Calculated properties

* CdGa$_4$P$_4$Se (space group R3m, no. 160): r²SCAN+D3(BJ)-ATM m$_h$* (harmonic average over directions) 0.261 mₑ
* CsZnPO$_4$ (space group Pnma, no. 62): r2SCAN m$_e$* along c 0.44 mₑ, conduction-band effective mass along b 0.44 mₑ, electron effective mass along [100] 0.46 mₑ
* Rb2UO2Cl4·2H2O (space group P-1), electrons: r²SCAN + spin-orbit coupling (remark: The electrons are so heavy that they may hop rather than move in bands, which the calculation assumes) thermopower S with 1e+18 carriers/cm³ at 300 K -757 μV K⁻¹, thermopower S with 1e+19 carriers/cm³ at 300 K -558 μV K⁻¹, thermopower S with 1e+20 carriers/cm³ at 300 K -359 μV K⁻¹, thermopower S with 1e+21 carriers/cm³ at 300 K -149 μV K⁻¹
* GeAs4S8 (space group F-43m): r2SCAN (remark: signs depend on the cell's orientation) Pockels coefficient r$_{41}$ 3.25 pm/V
* alpha-quartz SiO2 (space group P3221), Mg on Si's site next to interstitial Li: HSE06 magnetic moment (q = 0) 1 Bohr magnetons, magnetic moment (q = -1) 0 Bohr magnetons
* EuK3Sb2O6 (space group P-3m1): r2SCAN energy above the convex hull 0.0 meV per atom, atomisation energy per atom 4.26 eV atom⁻¹, ρ 4.38 g cm⁻³, E$_{form}$ (SOC) -2.022 eV atom⁻¹
* Ti$_4$WGe$_3$ (space group C2/c, no. 15), neutral germanium vacancy defect (next to 2 Ge and 8 Ti), vs. pure elements, 32 atoms/cell: SCAN+rVV10 (remark: doubtful: it includes the strain energy of another functional's geometry) ΔE$_f$ 3.40 eV
* CaBiO$_3$ (space group R3, no. 146): r2SCAN specific heat at constant volume at 298 K 0.350 kJ/(kg K)
* CaCu2GeS4 (space group I-42m): r²SCAN + spin-orbit coupling energy separation of the spin-split valence bands 10 meV, coefficient α of the SOC-induced valence-band spin splitting 0.17 eV Å, SOC-induced conduction-band spin splitting 0.00 meV
* interface between Pt(001) and AlF$_3$(01−12): r²SCAN+rVV10 with HSE06 band edges Schottky barrier Φ$_n$ 2.76 eV
* BaNd$_2$CoO$_5$ (space group Immm, no. 71): r²SCAN+U G-modulus 58.2 GPa, modulus of elasticity in tension 152 GPa, Poisson coefficient 0.30, ρ 6.94 g cm⁻³, B 130 GPa, universal elastic anisotropy index 0.89
* ZnFeSnO$_4$ (space group P4$_1$22, no. 91): r²SCAN+U formation energy per atom -1.73 eV atom⁻¹
* Sr$_2$Ga$_3$Si (space group Fmmm, no. 69): r2SCAN reflectance at 450 nm 41 %, reflectance at 550 nm 49 %, reflectance at 633 nm 44 %, reflectance at 650 nm 44 %
* Na$_2$Lu$_2$B$_2$TeO$_{10}$ (space group P2$_1$/c, no. 14): r²SCAN shifted to the HSE06 gap zero-frequency electronic refractive index 1.77, electronic dielectric constant 3.14, n(589 nm) 1.79, birefringence in the long-wavelength limit 0.016, Δn(589 nm) 0.016, Abbe number 52
* NiSi(001) film on Si(001) substrate, Sc on the Ni site at the interface, 1.12×10¹⁴/cm²: r2SCAN (remark: another sort of site lies lower; a nearly equal site gives another shift; the contact is strongly strained; an idealized interface; this method failed its lab check) energy at the Si site in bulk NiSi relative to the main interface site 1.66 eV
* 1T-Nb$_2$CS$_2$: r²SCAN+rVV10 4d-projected local density of states at the Fermi level per eV per niobium atom 0.39, 2p-projected local density of states at the Fermi level per eV per carbon atom 0.13, 3p-projected local density of states at the Fermi level per eV per sulfur atom 0.25
* BaZrN$_2$ (space group P4/nmm, no. 129): BLYP (remark: doubtful) average high-frequency dielectric constant 7.223, static refractive index n(0) averaged over directions 2.688
* B$_2$NP (space group P-4m2, no. 115), (001) biaxial strain, ε = +1.6%: PBEsol out-of-plane strain ε$_⊥$ for the (001) orientation -0.754 %
* GeSi$_2$ (space group Imma, no. 74), (001) biaxial strain, ε = -3%: HSEsol calculated E$_g$ (direct) 1.466 eV
* Co$_5$PdPt$_6$ (space group Cmmm, no. 65): r2SCAN ρλ figure of merit along the worst transport axis 15.4 ×10⁻¹⁶ Ω m², transport spin polarization 60 %
* Ba$_3$SiSe$_2$S$_2$O (space group Cm, no. 8): r2SCAN (remark: doubtful: two programs disagree under PBEsol) average electron effective mass 0.86 mₑ
* TiSi$_2$O$_6$ (space group C2/c, no. 15), oxygen vacancy defect, Wyckoff position 8f (0.14, 0.49, 0.96): HSE06 (2+/+) CTL above the VBM 3.46 eV, (2+/+) CTL below the CBM 1.75 eV, (+/0) CTL above the VBM 4.24 eV, (+/0) CTL below the CBM 0.97 eV
* TiRuGa (space group I4mm, no. 107): r2SCAN ρλ figure of merit along the worst transport axis 28.9 ×10⁻¹⁶ Ω m²
* LaAs$_2$ (space group P2$_1$/c, no. 14), negative charge carriers (e⁻): r²SCAN + spin-orbit coupling (remark: The undoped crystal's own electrons and holes change the coefficient by 10 μV/K or more up to 10¹⁸ per cm³ at 300 K, up to 10¹⁹ at 600 K and up to 10²⁰ at 900 K, and the second set's often at heavier doping and lower temperature too. Those values hang on the gap, and on giving electrons and holes the same relaxation time. r2SCAN usually makes a gap too narrow. HSE06 gives these bands a gap of 0.37 eV) thermopower S with 1e+18 carriers/cm³ at 600 K -71 μV K⁻¹, thermopower S with 1e+19 carriers/cm³ at 600 K -271 μV K⁻¹, thermopower S with 1e+20 carriers/cm³ at 600 K -183 μV K⁻¹, thermopower S with 1e+21 carriers/cm³ at 600 K -60 μV K⁻¹
* Ca$_2$TaMoO$_6$ (space group P2$_1$/c, no. 14): r²SCAN+U conduction-band effective mass along b 0.54 mₑ, electron effective mass along [100] 0.86 mₑ, effective electron mass along c* 10 mₑ
* Al–In$_2$AsP(001) interface: r²SCAN with HSE06 band edges (remark: this method failed a lab check: a barrier's change between two contacts on one III–V crystal; this method failed a lab check: a barrier's change between two nitrides or other such compounds on Si or Ge) Schottky barrier Φ$_n$ -0.103 eV, Schottky barrier Φ$_p$ 0.854 eV
* C$_3$IN (space group P2$_1$/m, no. 11): SCAN+rVV10 (remark: doubtful) m$_h$* (harmonic average over directions) 1.860 mₑ
* α-La$_2$S$_3$, lanthanum interstitial: r²SCAN+rVV10 with HSE06 band edges (remark: further charges may be stable) (3+/2+) CTL above the VBM 1.56 eV, (3+/2+) CTL below the CBM 0.17 eV, (2+/+) CTL above the VBM 1.65 eV, (2+/+) CTL below the CBM 0.08 eV, (+/0) CTL above the VBM 1.71 eV, (+/0) CTL below the CBM 0.02 eV
* La8InAl7O24 (space group Pm-3m): r2SCAN nearest-neighbour Al–O distance 1.79 Å, nearest-neighbour In–O distance 2.04 Å, nearest-neighbour La–O distance 2.68 Å
* Cs$_3$SbAt (space group C2/m, no. 12): r²SCAN+rVV10 principal component of the electric field gradient at the antimony site 41.5 ×10²¹ V/m², electric field gradient asymmetry η at the antimony nucleus 0.04, absolute value of the nuclear quadrupole coupling constant of antimony 545 MHz, position of the highest-frequency peak in the antimony NQR spectrum 163 MHz, principal component of the electric field gradient at the astatine site -6.54 ×10²¹ V/m², electric field gradient asymmetry η at the astatine nucleus 0.92
* Cs$_2$CO$_3$ (space group P2$_1$/c, no. 14): PBE formation energy per atom -1.74 eV atom⁻¹; vs experiment: formation enthalpy = -274.2 kcal/mol (298 K)
* Ti$_6$PtAl$_2$ (space group P-62m, no. 189): r2SCAN mean atomic volume 16.8 Å3/atom